VNbLa2O8 in No. 119 | WC (remark: doubtful: it includes the strain energy of another functional's geometry) | formation energy referenced to the I41/amd phases of LaVO4 and LaNbO4 2.247 meV atom⁻¹